First-principles data

| Formula | Space group | Case | Method | Remark | Absolute Seebeck coefficient S(T = 300 K) at doping level N = 1e+18 cm⁻³ [μV K⁻¹] | Absolute Seebeck coefficient S(T = 300 K) at doping level N = 1e+19 cm⁻³ [μV K⁻¹] | Absolute Seebeck coefficient S(T = 300 K) at doping level N = 1e+20 cm⁻³ [μV K⁻¹] | Absolute Seebeck coefficient S(T = 300 K) at doping level N = 1e+21 cm⁻³ [μV K⁻¹] |
|---|---|---|---|---|---|---|---|---|
| PtGeSe$_{3}$ | C2/m, #12 | conduction electrons | r²SCAN with spin–orbit coupling | The undoped crystal's own electrons and holes change the coefficient by 10 μV/K or more up to 10¹⁸ per cm³ at 900 K, and the second set's often at heavier doping and lower temperature too. Those values hang on the gap, and on giving electrons and holes the same relaxation time. r2SCAN usually makes a gap too narrow. HSE06 gives these bands a gap of 1.34 eV | -374 | -185 | -53 | -47 |